DFT results

Q: What does hybrid DFT (HSE06) give for NaZn2AlSe3S (space group Cm)?
A: The Hill shear modulus is 19.53 GPa, the polycrystalline Young's modulus (Hill) is 52.14 GPa, the largest normal-mode wavenumber at the simulation cell's Brillouin-zone center is 421.9 cm-1, the ν_VRH is 0.335, the vL (polycrystal) is 4.482 km s⁻¹ and the transverse elastic wave velocity in the polycrystal is 2.235 km s⁻¹.

Q: What does DFT (r2SCAN) give for Hf3TaRu2 (space group P4/mmm)?
A: The n(Hf 5d) per atom summed over filled states is 2.9, the Hf 5d-band center vs. EF (occupied states) is -2.43 eV, the n(Ta 5d) per atom summed over filled states is 4.0, the Ta 5d-band center vs. EF (occupied states) is -1.59 eV, the n(Ru 4d) per atom summed over filled states is 7.4 and the Ru 4d-band center vs. EF (occupied states) is -2.66 eV.

Task: estimate the hybrid DFT (HSE06) result for Cu₆S₂Se (space group I4/mmm).
Answer: calculated band-gap energy 0.16 eV

Task: estimate the SOGGA result for a substitutional hafnium impurity at the titanium site in TiCr₂ intermetallic (space group Fd-3m) (1 out of 8).
Answer: energy of substitution 0.10 eV

Q: What does DFT (r2SCAN) give for Sr₂Rh₂Al intermetallic (space group Immm)?
A: The mean atomic volume is 23.1 Å³/atom.

Task: estimate the PBEsol+DMFT result for a neutral Mn vacancy in K3Mn2O8 (space group R-3m) (26-atom cell).
Answer: maximum PM-phase persistent d-shell moment 0.951 μB and largest instantaneous d-shell magnetic moment 1.900 μB

Task: estimate the DFT (r2SCAN) result for Y₄SiS₃ (space group Pm-3m).
Answer: mean atoms-in-molecules (AIM) charge on Y 1.75 e, mean atoms-in-molecules (AIM) charge on Si -2.09 e and mean atoms-in-molecules (AIM) charge on S -1.64 e

Task: estimate the r²SCAN+rVV10 result for KSr₂Cd₂Sb₃ (potassium strontium cadmium antimonide) (space group Pnma).
Answer: bandgap pressure coefficient αP -11.9 meV/GPa, calculated ∂Eg/∂(ln V) 0.42 eV, calculated volume deformation potential of the minimum direct band gap 0.42 eV and bulk modulus 35.2 GPa

Task: estimate the r²SCAN+rVV10 result for C₅H₆O₃ (space group P2₁2₁2₁).
Answer: conduction-band effective mass 8.50 mₑ

Task: estimate the DFT (r2SCAN) result for LaCrSe₃ (lanthanum chromium selenide) (space group Pnma).
Answer: shear elastic modulus 41 GPa and elastic modulus 105 GPa

Task: estimate the DFT (r2SCAN) result for LaPd₂Al₂ intermetallic (space group I4/mmm).
Answer: imaginary dielectric function ε2 (interband only) at 3 eV 5.2 and imaginary dielectric function ε2 (interband only) at 5 eV 7.3

Task: estimate the r²SCAN+rVV10 result for CuAlCOCl4 (space group P-1).
Answer: isochoric specific heat capacity (298 K) 0.656 J/(g K)

Task: estimate the DFT-LDA result for InAl₅AsSb₅ (space group P3m1).
Answer: mean atomic volume 28.6 Å³/atom

Q: What does HSE06+D3 give for PbZnTe2 (space group R3m) (+2% biaxial strain in the (0001) plane)?
A: The unit-cell parameter a is 4.437 Å, the cell length c is 25.14 Å, the density is 6.135 g/cm³, the mean nearest-neighbor separation is 2.798 Å, the minimum first-shell distance around Zn is 2.598 Å and the first-shell Zn bond distance (max.) is 3.012 Å.

Task: estimate the hybrid DFT (HSE06) result for Ba₂Cu₂PAs (space group P-6m2) (+3% biaxial (10-10) strain at constant perpendicular cell length).
Answer: calculated band-gap energy 0.00 eV

Task: estimate the r²SCAN+rVV10 result for BiSb3Te3S3 (space group Cm).
Answer: Vzz(Bi) 4.24 ×10²¹ V/m², ηQ(Bi) 0.35, magnitude of the Bi quadrupole coupling constant 43.3 MHz and highest pure quadrupole resonance frequency of bismuth 7.14 MHz